DFT results

Ca3CuIrO6 in C2/c, calculated at 300 K by r²SCAN => κ_L along a 3.6 W/m-K, phonon thermal conductivity along b 2.1 W/m-K, κ_L,c 3.6 W/m-K
Zn2GaAl in P4/mmm by r²SCAN => average Zn Bader charge -0.16 e, average Ga Bader charge -0.45 e, average Al Bader charge 0.76 e